Computed values

ordered PbS$_{0.5}$Se$_{0.5}$ (C2/m), -2% (001) biaxial strain / PET-OMAD-S (machine-learned potential) / energy relative to the unstrained cell: 5.382 meV/atom / mean in-plane stress, positive in tension: -1.637 GPa
Bi$_{4}$MgTe$_{7}$ (P$\bar{3}$m1) / HSE06 hybrid DFT / theoretical least direct gap: 0.98 eV / theoretical band gap with spin-orbit coupling: 0.07 eV / theoretical least direct gap with spin-orbit coupling: 0.07 eV
CoGa/InAs(110) / r2SCAN with HSE06 band edges (remark: this method failed a lab check: a barrier's change between two contacts on one III–V crystal; this method failed a lab check: a barrier's change between two nitrides or other such compounds on Si or Ge) / electron barrier: -0.405 eV / hole barrier: 0.654 eV
ordered Ba$_{0.5}$Sr$_{0.5}$CuSeF (P4mm), Se monovacancy (VSe), Wyckoff position 1a (0, 0, 0.5) / DD-RSH-CAM (remark: further charges may be stable) / transition level above valence band (+2/0): 1.18 eV / transition level below conduction band (+2/0): 2.27 eV / transition level above valence band (0/-1): 3.03 eV / transition level below conduction band (0/-1): 0.42 eV / transition level above valence band (-1/-2): 3.20 eV / transition level below conduction band (-1/-2): 0.25 eV